We ran DFT (r2SCAN) on a (101) slab of L10 NiCu (slab: large) and found that its adsorption energy of H2O by r2SCAN is -0.47 eV, its adsorption energy of NH3 by r2SCAN is -0.86 eV and its adsorption energy of H2O less that of NH3 by r2SCAN is 0.393 eV.